Simulation summary

DFT (PBE) run on RhAsO [Pmn21] finished: conventional cell volume = 84.30 Å³, number of atoms in the cell = 6
DFT (r2SCAN) run on Sr2Lu2Hg3O8 [R-3m] finished: unit-cell volume (hexagonal axes, Z = 3) = 784.4 Å³
SevenNet-l3i5 (machine-learned potential) run on AuNi2Sn [Ama2] finished: unit cell volume (Z = 4) = 244.1 Å³, volume per atom = 15.26 Å³
DFT (r2SCAN) run on CsKTe [P4/nmm] finished: cell volume V (6 atoms) = 287.3 Å³
r2SCAN+U run on chromium orthovanadate (CrVO4) [Pmn2_1] finished: volume of the unit cell = 238.8 Å³, number of formula units Z = 4
DFT (PBEsol) run on RbScO2 [R-3m] finished: conventional cell volume (hexagonal axes, 12 atoms) = 173.2 Å³, volume per atom = 14.43 Å³
hybrid DFT (HSE06) run on Bi4AlGe4O14(AsO4) [P-1] finished: volume of the conventional unit cell = 856.2 Å³, number of formula units Z = 2, volume per atom = 15.29 Å³
MACE-MPA-0 (machine-learned potential) run on Sc3Mn2PdGe3 [Amm2] (remark: not the ground state) finished: conventional cell volume (18 atoms) = 302.0 Å³
PBE+D3 run on β-quartz germanium oxide finished: unit-cell volume = 150.0 Å³, number of atoms in the cell = 9
DFT (LDA) run on ZnGa2SiAs2P2 [Fmm2] finished: conventional cell volume (Z = 4) = 649.7 Å³
r2SCAN+U run on LaGdCuTiO6 [Pc] finished: cell volume = 241.6 Å³, number of atoms in the cell = 20
HISS run on Ta6W5Co [Immm] finished: volume of the unit cell = 391.6 Å³, number of atoms in the cell = 24